Calculated properties

| crystal | symmetry | system | theory | result |
|---|---|---|---|---|
| Mo2O5 | Pmmn | at 300 K | r²SCAN+U+rVV10 | intragranular κ_lat along the a axis (grain size 100 nm) 8.9 W/mK; b-axis lattice thermal conductivity of a single 100 nm grain 5.8 W/mK; grain-interior phonon thermal conductivity parallel to c at 100 nm grain size 6.1 W/mK |
| V5Mo2Rh intermetallic | I4/mmm | - | r²SCAN | V–Mo nearest-neighbor distance 2.62 Å; V–Rh nearest-neighbor distance 2.62 Å; shortest V–V bond length 2.62 Å |